{"compound": "ordered Hg0.5Zn0.5Se0.5S0.5", "space_group": "R3m", "system": "P-on-S substitution", "method": "the study of a defect (r2SCAN+rVV10, against HSE06's band edges)", "energy of formation of the defect with the Fermi energy at the gap centre, in the growth limit that favours it [eV]": 0.83}
{"compound": "Ba2Pd", "space_group": "I41/amd", "method": "r2SCAN meta-GGA", "spectral width of the hyperbolic region [eV]": 0.00, "C* (CIE L*C*h)": 20, "lightness L*": 72, "a* (redness/greenness)": -5, "b*": 19, "lowest plasma energy ħω_p over all polarisations [eV]": 2.00}